Formula	Symmetry	System	Functional	Remark	Result	lab value
tetragonal SrCaMo2O8	#82	-	DFT-LDA	doubtful	directional harmonic mean hole mass ⟨1/mh*⟩⁻¹ 2.143 m_0	-
cubic Y4Pd12Ga	#229	-	r2SCAN meta-GGA	-	Vzz(Y) 0.15 ×10²¹ V/m²; EFG asymmetry (Y) 0.00; Vzz(Ga) 0.00 ×10²¹ V/m²	-
hexagonal La2Au3Zn6	#189	-	r2SCAN meta-GGA	-	Zn 3d orbital occupancy per atom 10; centroid of the occupied Zn 3d PDOS (EF = 0) -7.52 eV	-
FePd12Sn3	P4/mmm	-	r2SCAN meta-GGA	-	density of states at the Fermi energy 0.42 per eV per atom	-
monoclinic LaYO2Se	#11	-	r2SCAN meta-GGA	-	hull distance 16 meV/atom; cohesive energy of the solid 6.64 eV atom⁻¹; D_calc 5.53 g/cm³	-
hexagonal GdCo4B	#191	-	r2SCAN meta-GGA	-	Vzz(B) -0.46 ×10²¹ V/m²; EFG asymmetry (B) 0.50; size of the B NMR quadrupolar coupling CQ 0.451 MHz; highest ν_NQR(B) 0.235 MHz	-
triclinic RbHgPd2F8	#2	-	HSE06 hybrid DFT	-	largest sphere-integrated Pd moment magnitude 0.30 μ_B	-
CdZnSn2As4	I-4	(101) surface	r²SCAN+rVV10	-	surface energy γ 0.8 J/m2	-
Fr2NaRhF6	Fm-3m	-	r2SCAN meta-GGA	-	rigidity modulus 18.2 GPa; modulus of elasticity 47.5 GPa; Poisson ratio 0.31; D_calc 6.53 g/cm³; B 41.0 GPa; universal anisotropic index 0.67	-
cubic LiRu2Si	#225	-	mBEEF	-	formation energy from the elements -0.4 eV atom⁻¹	-
Al2SeS2	I41md	-	r²SCAN+rVV10 and r²SCAN	-	max. thickness-shear k² 1.2 %; maximum e31,f 0.19 C m⁻²; highest figure of merit for piezoelectric energy harvesting 0.66 GPa	-
type-II clathrate Ge	-	substitutional boron (BGe), Wyck. 8a, frac. coords. 0.12 0.12 0.12	r²SCAN with HSE06 band edges	-	ε(-/0) − Ev 0.07 eV; Ec − ε(-/0) 1.34 eV	Ge (diamond, Fd-3m): defect level above the valence band 0.01 eV (for B, acceptor); Ge (phase not stated): defect level above the valence band 0.0104 eV (for B, 50 to 300 K, acceptor, electrical measurements)
AgBiMo2O8	I-4m2	-	r²SCAN shifted to the HSE06 gap + SOC	-	long-wavelength refractive index 2.18; high-frequency relative permittivity 4.74; refractive index at a wavelength of 589 nm 2.26; double refraction at long wavelengths 0.145; optical birefringence at 589 nm 0.178; Abbe number Vd 18	-
LaAu3(CN)6·3H2O	P63/mcm	-	r²SCAN+rVV10	-	vibrational Helmholtz energy A_vib at 50 K 138 meV/atom; vibrational Helmholtz energy A_vib at 100 K 135 meV/atom; vibrational Helmholtz energy A_vib at 200 K 123 meV/atom; vibrational Helmholtz energy A_vib at 298 K 104 meV/atom; vibrational Helmholtz energy A_vib at 600 K 13 meV/atom; vibrational Helmholtz energy A_vib at 1000 K -154 meV/atom	-
Ba3WO6	P1	-	r2SCAN meta-GGA	-	incompressibility 95 GPa	-
LiLaNiP2	P4/nmm	-	HSE06 hybrid DFT	-	theoretical band gap 0.0 eV	-
hexagonal HfCuIn	#189	-	DFT (PBEsol)	-	V/N 18 Å³/atom	-
palmierite-type Ba3Nb2O8	#166	-	HSE06+BSE	-	Eb^exc of the direct-exciton ground state 1.137 eV; energy of the first bright exciton 5.215 eV; n at 589 nm including e–h interaction 1.984	-
monoclinic BaYCr2O8	#5	-	r²SCAN+U	-	elastic modulus c44 19.1 GPa; elastic modulus c55 21.3 GPa; elastic modulus c66 32.6 GPa; elastic modulus c15 6.0 GPa; elastic modulus c25 -6.9 GPa; elastic modulus c35 -4.1 GPa	-
triclinic C3H9ClN4O7	#2	-	r²SCAN+rVV10	-	average C Bader charge 0.32 e; average H Bader charge 0.35 e; average O Bader charge -0.54 e; average N Bader charge 0.10 e; average Cl Bader charge -0.76 e	-
monoclinic CsMoF5	#15	-	r²SCAN+U	-	size of the Mo NMR quadrupolar coupling CQ 0.863 MHz; highest ν_NQR(Mo) 0.255 MHz	-
triclinic InGaSb2O8	#2	-	r2SCAN meta-GGA	without LO-TO splitting	ω_max(Γ) 788 cm⁻¹	-
rhombohedral Na3Ta3WN8	#166	-	r2SCAN meta-GGA	-	hull distance 67 meV/atom; cohesive energy of the solid 5.81 eV atom⁻¹; D_calc 8.00 g/cm³; ΔEf with SOC -0.914 eV atom⁻¹	-
rhombohedral Hf2NbN2	#166	-	DFT (PBEsol)	-	N(E) within ~0.2 eV of EF 0.410 states/eV per atom; directionally averaged bare plasma frequency 4.838 eV; basal-plane Drude plasma energy ħω_p 4.005 eV; c-axis Drude plasma frequency 6.175 eV; ⟨ρλ⟩ (orientational average) 11.67 10⁻¹⁶ Ω m²; resistivity–mean free path product in the basal plane 16.37 10⁻¹⁶ Ω m²	-
monoclinic Ba2BiNbO6	#12	-	r²SCAN shifted to the HSE06 gap + SOC	-	threshold energy for direct absorption of 1 per micrometer 2.84 eV; theoretical optical absorption onset relative to Eg 0.12 eV; threshold energy for direct absorption of 10 per micrometer 3.37 eV; absorption coefficient at 589 nm from direct transitions 0.00 per μm; ideal solar conversion efficiency of a 0.5 micron thick PV cell without phonon-assisted absorption 6.5 %	-
monoclinic C9H7AgN2	#4	sulfur dopant on a nitrogen site (SN), Wyck. 2a, frac. coords. 0.02 0.51 0.29	DD-RSH-CAM	-	ε(0/+) − Ev 2.68 eV; Ec − ε(0/+) 2.33 eV; ε(-/0) − Ev 4.45 eV; Ec − ε(-/0) 0.55 eV	-
V2CS	P63/mmc	-	r2SCAN meta-GGA	-	formation energy from the elements -0.8 eV atom⁻¹	-
AlAsO4	P3121	(01-12) surface	r²SCAN+rVV10	-	surface ionization energy 8.2 eV	-
monoclinic Mg2P2Se6	#12	600 K	r²SCAN+rVV10	-	a-axis κph within one 100 nm crystallite 2.5 W/m-K; intragranular κ_lat along the b axis (grain size 100 nm) 2.4 W/m-K; phonon thermal conductivity in the c direction inside one 100 nm grain 0.66 W/m-K	-
rhombohedral Si5O(PO4)6	#148	-	r2SCAN meta-GGA	-	highest longitudinal-optic (LO) polar mode frequency 1320 cm⁻¹	-
tetragonal Ba2RuCuN	#123	-	r²SCAN+rVV10	-	Ba 5d projected DOS at the Fermi level (states/eV per Ba atom) 0.46; Ru 4d projected DOS at the Fermi level (states/eV per Ru atom) 0.58; Cu 3d projected DOS at the Fermi level (states/eV per Cu atom) 0.030; N 2p projected DOS at the Fermi level (states/eV per N atom) 0.21	-
La3In2Ge	P-3m1	-	PET-MAD-S 1.6 (machine-learned potential)	-	formation energy from the elements -0.7 eV atom⁻¹	-